DFT results

La2InGe2 (100) [P4/mbm] by r2SCAN+rVV10 -> specific surface energy 1.01 J m-2
W5Ge3 (100) [I4/mcm], W termination above Ge by r2SCAN -> specific surface energy 1.49 J m-2
6H-gallium phosphide (11-20) [P6_3mc] by r2SCAN -> specific surface energy 0.87 J m-2 [measured: GaP (zinc-blende, F-43m): surface energy = 1.9 J/m² ((110) face)]
Co3Al2Si [P4/mmm], (100) surface, ending in half a plane of Al2Si over 3 Co by r2SCAN -> specific surface energy 2.85 J m-2
CdAlSbTe (11-20) [R3m], CdAlSbTe termination above CdAlSbTe by r2SCAN+rVV10 -> specific surface energy 0.52 J m-2
ScSbTe [P4/nmm], (111) surface by r2SCAN -> specific surface energy 0.41 J m-2
BaCaCdPAs (010) [Cmc2_1], 8.6 Å slab by SCAN (remark: doubtful: it includes the strain energy of another functional's geometry) -> specific surface energy 0.77 J m-2
Ta2Ge [I4/mmm], (103) surface by r2SCAN -> specific surface energy 1.88 J m-2
Mn2FeAs (110) [F-43m], 4.0 Å slab by PBEsol -> specific surface energy 2.03 J m-2
pentaniobium trisilicide (0001) [P6_3/mcm], half a layer of Nb termination above Nb3Si3 by r2SCAN -> specific surface energy 2.03 J m-2
TaW2Mo8 (001) [C2/m], 11.9 Å slab by PBEsol -> specific surface energy 3.61 J m-2
BaIrGa2 (10-10) [P6_3/mmc], 11.1 Å slab by SevenNet-l3i5 (machine-learned potential) -> specific surface energy 0.75 J m-2
GeSi15 (113) [P-1], GeSi15 termination above GeSi15 by r2SCAN -> specific surface energy 1.53 J m-2
NaCu2SiS2F3 (001) [P-4] by r2SCAN -> specific surface energy 0.05 J m-2
Ga5P2Sb3 (100) [Imm2], 6.2 Å slab by HSE06 -> specific surface energy 0.62 J m-2
MgNiIn4 (001) [I4/mcm], nonmagnetic calculation by r2SCAN -> specific surface energy 0.66 J m-2